DFT results

Crystal & Space group & Theory & Result & observed \\
\hline
Hf1 S2 & P21/m, #11 & r2SCAN shifted to the HSE06 gap & long-wavelength index of refraction 2.89; high-frequency dielectric constant 8.38; n(589 nm) 3.23; long-wavelength birefringence 0.210; birefringence Δn at 589 nm 0.347; direct optical absorption onset E_onset at 1 μm⁻¹ 2.44 eV & Hf1 S2 (P-3m1): refractive index 2.49, electronic permittivity 6.2 (in the basal plane, infrared reflectivity) \\
O2 Ti1 & Pbcn, #60 & r2SCAN shifted to the HSE06 gap & long-wavelength index of refraction 2.43; high-frequency dielectric constant 5.92; n(589 nm) 2.55; long-wavelength birefringence 0.094; birefringence Δn at 589 nm 0.103; Abbe's number 17 & O2 Ti1 (phase not stated): refractive index 2.7 (in the visible), size of the birefringence 0.287 (single crystal); O2 Ti1 (rutile, P42/mnm): electronic permittivity 7 (single crystal, direction not clearly stated) \\
Ag1 F4 Na1 Zn1 & Imma, #74 & r2SCAN shifted to the HSE06 gap & long-wavelength index of refraction 1.51; high-frequency dielectric constant 2.28; n(589 nm) 1.52; long-wavelength birefringence 0.014; birefringence Δn at 589 nm 0.015; Abbe's number 48 & - \\
KLi2AgI4 & I-42m & r2SCAN+rVV10 shifted to the HSE06 gap & long-wavelength index of refraction 1.92; high-frequency dielectric constant 3.70; n(589 nm) 1.98; long-wavelength birefringence 0.060; birefringence Δn at 589 nm 0.066; Abbe's number 22 & - \\
Cd1 Cl6 Sn1 Tl2 & R-3, #148 & r2SCAN+rVV10 shifted to the HSE06 gap & long-wavelength index of refraction 2.05; high-frequency dielectric constant 4.22; n(589 nm) 2.14; long-wavelength birefringence 0.062; birefringence Δn at 589 nm 0.070; Abbe's number 15 & - \\
Ba1 F11 Hf2 Li1 & I4/m, #87 & r2SCAN shifted to the HSE06 gap & long-wavelength index of refraction 1.55; high-frequency dielectric constant 2.42; n(589 nm) 1.56; long-wavelength birefringence 0.013; birefringence Δn at 589 nm 0.014; Abbe's number 98 & - \\
Al2 Ge2 O7 & P21/c, #14 & r2SCAN shifted to the HSE06 gap & long-wavelength index of refraction 1.69; high-frequency dielectric constant 2.86; n(589 nm) 1.71; long-wavelength birefringence 0.030; birefringence Δn at 589 nm 0.031; Abbe's number 61 & - \\
Ba2 F8 Po1 & Imm2, #44 & r2SCAN shifted to the HSE06 gap + SOC & long-wavelength index of refraction 1.70; high-frequency dielectric constant 2.90; n(589 nm) 1.73; long-wavelength birefringence 0.073; birefringence Δn at 589 nm 0.078; Abbe's number 40 & - \\
Rb4PoO4 & P-1 & r2SCAN shifted to the HSE06 gap & long-wavelength index of refraction 1.83; high-frequency dielectric constant 3.35; n(589 nm) 1.90; long-wavelength birefringence 0.102; birefringence Δn at 589 nm 0.120; Abbe's number 14 & - \\
F5 Hg1 K1 Rb2 & Immm, #71 & r2SCAN shifted to the HSE06 gap & long-wavelength index of refraction 1.49; high-frequency dielectric constant 2.21; n(589 nm) 1.50; long-wavelength birefringence 0.028; birefringence Δn at 589 nm 0.032; Abbe's number 49 & - \\
Cl4 Cs1 K1 Pb1 & I4mm, #107 & r2SCAN+rVV10 shifted to the HSE06 gap & long-wavelength index of refraction 1.77; high-frequency dielectric constant 3.12; n(589 nm) 1.83; long-wavelength birefringence 0.033; birefringence Δn at 589 nm 0.057; Abbe's number 16 & - \\
Ag1 Ba2 F8 & Immm, #71 & r2SCAN shifted to the HSE06 gap & long-wavelength index of refraction 1.76; high-frequency dielectric constant 3.10; n(589 nm) 1.84; long-wavelength birefringence 0.338; birefringence Δn at 589 nm 0.406; Abbe's number 11 & - \\
Cu1 Ho1 S2 & Pnma, #62 & r2SCAN shifted to the HSE06 gap & long-wavelength index of refraction 2.59; high-frequency dielectric constant 6.68; n(589 nm) 2.79; long-wavelength birefringence 0.120; birefringence Δn at 589 nm 0.182; direct optical absorption onset E_onset at 1 μm⁻¹ 2.94 eV & - \\
K3Bi2V3O12 & C2/c & r2SCAN shifted to the HSE06 gap + SOC & long-wavelength index of refraction 2.02; high-frequency dielectric constant 4.08; n(589 nm) 2.09; long-wavelength birefringence 0.039; birefringence Δn at 589 nm 0.044; Abbe's number 20 & - \\
Er1 Na4 Pm3 S8 & R-3m, #166 & r2SCAN shifted to the HSE06 gap & long-wavelength index of refraction 2.23; high-frequency dielectric constant 4.99; n(589 nm) 2.35; long-wavelength birefringence 0.123; birefringence Δn at 589 nm 0.153; Abbe's number 14 & - \\
Nb2Co2InSb & I-42d & r2SCAN shifted to the HSE06 gap & long-wavelength index of refraction 4.72; high-frequency dielectric constant 22.2; n(589 nm) 7.45; long-wavelength birefringence 0.006; birefringence Δn at 589 nm 0.032; direct optical absorption onset E_onset at 1 μm⁻¹ 1.15 eV & - \\